First-principles data

r2SCAN+rVV10 predicts that amorphous Si67B19Al14 oxide (remark: a learned potential made the glass; the cells have voids) has an ion-clamped dielectric constant of 2.14 and an ε_static of 3.91.
r2SCAN+rVV10 predicts that triclinic C15H14FNO2 (P-1, No. 2) has a main component Vzz of the EFG tensor at N of 3.05 ×10²¹ V/m², a ηQ(N) of 0.42, an absolute value of eQV_zz/h at the nitrogen nucleus of 1.51 MHz, a highest pure quadrupole resonance frequency of nitrogen of 1.29 MHz, a main component Vzz of the EFG tensor at F of 27.3 ×10²¹ V/m² and a ηQ(F) of 0.17.
MACE-MPA-0 (machine-learned potential) gives rhombohedral Sc5C (R-3m, No. 166) a C44 of 26.26 GPa, a ν_VRH of 0.252, a polycrystalline longitudinal sound velocity of 5.787 km/s, a S-wave velocity of the polycrystalline material of 3.334 km/s and an elastic Debye temperature θD of 398.1 K.
r2SCAN+rVV10 with HSE06 band edges gives P-3m1 SrZn2As2(0001) on F-43m BN(110) a valence band offset ΔEv (positive if lower in the substrate) of 3.43 eV and a conduction band offset ΔEc (positive if lower in the substrate) of -1.27 eV.
r2SCAN predicts that tetragonal YAgSe2 (P-421m, No. 113) has an elastic stiffness C11 of 92.1 GPa, an elastic stiffness C12 of 45.2 GPa, an elastic stiffness C13 of 43.2 GPa, an elastic stiffness C33 of 81.8 GPa, an elastic stiffness C44 of 28.9 GPa and an elastic stiffness C66 of 42.1 GPa.
r2SCAN predicts that gamma′-Ni3Al (Pm-3m) has a volumetric mass density of 7.69 g/cm3, a decomposition energy ΔEd (compound minus competing phases) of -34 meV per atom, a cohesive energy (E_coh) of 4.81 eV per atom and a density of states at the Fermi level of 0.51 per eV per atom. Measurements on it find a density of 7.5 g/cm³ and a cohesive energy of 4.62 eV per atom (L1_2).
r2SCAN predicts that rhombohedral NaAgYInI6 (R3, No. 146) (+2% biaxial strain in the (0001) plane) has a lowest optical phonon frequency at Γ (imaginary shown as negative) of 27.64 cm⁻¹.
r2SCAN+rVV10 predicts that trigonal TlSrScBr6 (P-31c, No. 163) has a main component Vzz of the EFG tensor at Tl of 1.37 ×10²¹ V/m², a ηQ(Tl) of 0.00, a main component Vzz of the EFG tensor at Sr of 2.35 ×10²¹ V/m², a ηQ(Sr) of 0.00, an absolute value of eQV_zz/h at the strontium nucleus of 17.4 MHz and a highest pure quadrupole resonance frequency of strontium of 2.89 MHz.
r2SCAN with HSE06 band edges gives aluminum on the sulfur site in CuAu-ordered CuAlS2 an ε(+1/0) − Ev of 1.13 eV, an Ec − ε(+1/0) of 1.62 eV, an ε(0/-1) − Ev of 1.64 eV and an Ec − ε(0/-1) of 1.12 eV.
AMSET (r2SCAN's bands fitted to HSE06's, with spin-orbit coupling) predicts that monoclinic AlGeO2N (Cc, No. 9) (temperature: 300, bands: hse06, carriers: electrons, doping: 19) has a Seebeck coefficient calculated with AMSET at 300 K and an electron concentration of 10¹⁹ cm⁻³ of -140 μV/K, an AMSET power factor at 300 K and optimal electron doping of 3.8 μW/(cm K²), a peak n-type thermoelectric power factor S²σ at 300 K along the most favorable axis, from AMSET of 4.5 μW/(cm K²), an n-type power factor anisotropy at 300 K (AMSET, best-axis peak over worst-axis value at the same doping) of 1.4 and a maximum figure of merit zT under electron doping at 300 K using an assumed lattice thermal conductivity of 0.10.
r2SCAN predicts that monoclinic ordered W0.75Mo0.25 (P2/m, No. 10) has a plasma energy ħω_p of 7.6 eV, a root mean square electron velocity on the Fermi surface of 0.92 ×10⁶ m/s, a spin-summed Fermi-level DOS of 0.41 per eV per atom, an electron–phonon mass-enhancement parameter λ of 0.29, an electron–phonon transport coupling constant λtr of 0.28 and a λtr-weighted median phonon energy of 21 meV.
r2SCAN gives triclinic Ca4TiN4 (P-1, No. 2) a dNN(Ti–N) of 1.93 angstrom and a dNN(Ca–N) of 2.38 angstrom.
HSE06 gives tetragonal Lu5CSe4 (I4/m, No. 87) a calculated electronic band gap of 0.00 eV.
r2SCAN gives Sc3MgN (Cm) a Sc 3d electron count per atom (filled states) of 1.8, an EF-referenced center of mass of the occupied Sc 3d partial DOS of -1.60 eV, a N 2p electron count per atom (filled states) of 4.2 and an EF-referenced center of mass of the occupied N 2p partial DOS of -4.31 eV.
PBEsol predicts that CuMoO4-III (P-1) (+2% biaxial strain in the (001) plane) has a density of states N(E) averaged over approximately EF ± 0.4 eV of 0.338 states/eV per atom and a largest local spin magnetic moment μ_spin of 0.000 μB.
LDA (VWN) gives orthorhombic RhCu5 (Amm2, No. 38) (remark: doubtful: it includes the strain energy of another functional's geometry) a relative total energy (C2/m phase taken as zero) of 20.43 meV per atom.
HSE06 gives the carbon–phosphorus complex (C_Ga–P_N) in wurtzite GaN (P63mc, No. 186) (remark: C_Ga–P_N(+5) may not be converged; C_Ga–P_N can rearrange into a lower defect) a total magnetic moment in charge state +5 of 0 μB.
r2SCAN gives trigonal SrLaNi2As2 (P-3m1, No. 164) a λ at the reflectance dip of 510 nm and a dip reflectance of 28 %.
r2SCAN gives a neutral vacant zinc site in cubic ZnRh2O4 (Fd-3m, No. 227) (Zn-rich) an unrelaxed formation energy E_f of 4.25 eV and a change in total magnetization of 2 μB.
r2SCAN predicts that orthorhombic BaSiN2 (Cmce, No. 64) (at 300 K) has a phonon thermal conductivity in the a direction inside one 100 nm grain of 7.3 W m-1 K-1, an intragrain lattice thermal conductivity along b for a grain size of 100 nm of 2.2 W m-1 K-1 and a phonon thermal conductivity in the c direction inside one 100 nm grain of 6.8 W m-1 K-1.
r2SCAN+rVV10 with HSE06 band edges gives P21/m ZrSe3(001) with a Pmc21 AlInN2(100) [wurtzite (11-20)] overlayer a valence band offset ΔEv (positive if lower in the substrate) of 0.31 eV and a conduction band offset ΔEc (positive if lower in the substrate) of 1.88 eV.
HSE06 gives CsCl-type CoSi (Pm-3m) (+1% uniaxial strain along [001]) a calculated electronic band gap of 0.00 eV.
r2SCAN predicts that monoclinic CuPt2S4 (P2/m, No. 10) has an incompressibility of 101 GPa.
r2SCAN gives triclinic BaLaCuF7 (P-1, No. 2) an E_f of -3.61 eV per atom.